Computed values

Y2IrCu3Ge4 (No. 115)
functional: DFT (r2SCAN)
interband part of Im ε(ω) at a photon energy of 0.5 eV: 70
interband part of Im ε(ω) at a photon energy of 0.75 eV: 50
interband part of Im ε(ω) at a photon energy of 1 eV: 34
interband part of Im ε(ω) at a photon energy of 1.25 eV: 24
interband part of Im ε(ω) at a photon energy of 1.5 eV: 19
interband part of Im ε(ω) at a photon energy of 2 eV: 15

Ga2ScAsS3 (Cm)
functional: SevenNet-0 (machine-learned potential)
lowest q = 0 optical phonon frequency ν_opt (minus sign if imaginary): 46.50 cm^-1